Computed values

r2SCAN gives SnZnIrCa (C2/m, #12) a real dielectric function ε1(633 nm) of -5.3 and an imaginary part of the dielectric function at 633 nm of 11.

r2SCAN predicts that Ga11In3 (Immm, #71) has a real dielectric function ε1(633 nm) of -50 and an imaginary part of the dielectric function at 633 nm of 28.